Calculated properties

Task: estimate the RPBE result for Sc4Bi3Se [Cmmm] (compare: mixture).
Answer: volume V from the Hammer–Hansen–Nørskov functional (RPBE) 26.53 Å³/atom and ΔEf (RPBE) -0.831 eV per atom